Calculated properties

## TlBiS2 (Fd-3m)
r²SCAN+rVV10 results
cell volume V: 1695 Å³
number of atoms in the cell: 64